crystal; space group; case; method; remark; result
hexagonal Ca1 O1 S1 Zn1; P6_3mc, No. 186; under uniaxial strain of +0.75% in the [11-20] direction; DFT-PBEsol; without LO-TO splitting; top zone-centre optical mode 604 cm-1
cubic Ba4 O12 Pa3 V1; Im-3m, No. 229; -; DFT-r2SCAN; -; "⟨q_Bader⟩(Ba) 1.58 e; ⟨q_Bader⟩(Pa) 2.76 e; ⟨q_Bader⟩(V) 1.59 e; ⟨q_Bader⟩(O) -1.35 e"
tetragonal In2 S2 Te1; I4_1md, No. 109; -; r2SCAN+rVV10; -; enthalpy of formation -0.62 eV/atom
rhombohedral Ga1 O6 Sc3; R-3, No. 148; -; DFT-r2SCAN; -; "ρ_calc 4.39 g/cm3; signed distance to the hull of all other phases (positive above) 11 meV atom⁻¹; cohesive energy per atom 6.60 eV/atom"
tetragonal B4 U1; P4/mbm, No. 127; -; DFT-r2SCAN; -; "L* (CIELAB colour) 73; redness (a*) 3; b* coordinate in CIELAB colour space 6; CIELAB chroma 6"
C6H12MnN8O2; C2/c; -; DFT-HSE06; -; "ε_inf 2.77; real part of the refractive index 1.67; Δn 0.332; optical reflectivity at photon energies below Eg 0.062; αe 24.3 Å³ per formula unit"
monoclinic Mg2 Nb2 Ni1 O8; C2/c, No. 15; T = 600 K; r2SCAN+U; -; "100 × F_cubic/F_harmonic at classical thermal displacements 20; % of heat-carrying phonon scattering from 4ph processes 12; Wigner coherence term as a percentage of total κL 28"
monoclinic Co2 O7 V2; C2/m, No. 12; -; r2SCAN+U; without LO-TO splitting; top zone-centre optical mode 909 cm-1
tetragonal Bi2 In1 P2 Pd7; I4/mmm, No. 139; -; DFT-r2SCAN; -; "single-crystal elastic constant C11 159 GPa; single-crystal elastic constant C12 112 GPa; single-crystal elastic constant C13 83.0 GPa; single-crystal elastic constant C33 174 GPa; single-crystal elastic constant C44 25.5 GPa; single-crystal elastic constant C66 74.6 GPa"
orthorhombic ordered Mg0.25Cd0.75O; Pmmm, No. 47; Li(Cd) center, 2t site (0.5, 0.5, 0.24), most favourable chemical-potential limit; r2SCAN with HSE06 band edges; -; "energy of formation for net charge +1 with the electron chemical potential at the VBM 2.07 eV; energy of formation for net charge 0 with the electron chemical potential at the VBM 1.31 eV; energy of formation for net charge -1 with the electron chemical potential at the VBM 1.32 eV"
AgVWO6; P-31c; -; DFT-r2SCAN; -; "G 31.4 GPa; elastic modulus 84.6 GPa; Poisson's ratio 0.35; ρ_calc 6.68 g/cm3; hydrostatic bulk modulus 71.1 GPa; elastic anisotropy (universal index) 2.4"
Zn(OH)2·H2O; Cc; -; DFT-HSE06; -; calculated band-gap energy 5.42 eV